First-principles data

r2SCAN+rVV10 predicts that amorphous Si94P6 oxide (remark: a learned potential made the glass) has a density of 2.245 g/cm³, a Young's modulus of 64.312 GPa, a mean coordination of the cations of 3.990, a mean bond length of 1.618 Å and a formation energy of -2.906 eV/atom.

r2SCAN+rVV10 gives PtVS3Se [#6] an onset of strong absorption (10 per μm) of 0.912 eV, a refractive index at 193 nm of 1.549 and an extinction coefficient at 193 nm of 1.510.

r²SCAN gives In2TiMg [#123] a strongest Raman line efficiency of 0 ×10⁻⁹ per cm per sr and a total Raman efficiency of 0 ×10⁻⁹ per cm per sr.

r²SCAN predicts that SnAuEr [#186] has an elastic constant (C11) of 165 GPa, an elastic constant (C12) of 89.4 GPa, an elastic constant (C13) of 44.5 GPa, an elastic constant (C33) of 128 GPa and an elastic constant (C44) of 55.0 GPa.